DFT results

r²SCAN+rVV10 gives Rb3TlTh2S6 (C2/m) a calculated Eg of 1.8 eV.
an optimally tuned hybrid with spin-orbit coupling predicts that InLa₃O₆ (Cmc2₁, no. 36) has a calculated Eg of 4.8 eV.
DFT-HSE06 predicts that Sr3Ca5Mn3Fe5O24 (P1) has a calculated Eg of 0.0 eV.
DFT-r2SCAN gives Ba2AlNbO6 (Fm-3m) a calculated Eg of 3.5 eV.